{"formula": "rock-salt MgO", "case": "complex formed by Mg-site Ga and Mg-site Na", "xc": "HSE", "net spin magnetic moment m_s at defect charge 0 [Bohr magnetons]": 0, "net spin magnetic moment m_s at defect charge -2 [Bohr magnetons]": 0}
{"formula": "alpha-quartz SiO₂", "sg": "P3₂21", "case": "complex formed by O-site N and a Cu interstitial", "xc": "HSE", "net spin magnetic moment m_s at defect charge +2 [Bohr magnetons]": 2, "net spin magnetic moment m_s at defect charge +1 [Bohr magnetons]": 1, "net spin magnetic moment m_s at defect charge 0 [Bohr magnetons]": 0}